DFT results

compound	space group	theory	result
Fe	P6/mmm, hexagonal	PET-OMat-S (machine-learned potential)	cell volume V (3 atoms) 32.12 Å³
SrTiI2	P-3m1	DFT-PBEsol	cell volume V (Z = 1) 110.1 Å³; volume per atom 27.53 Å³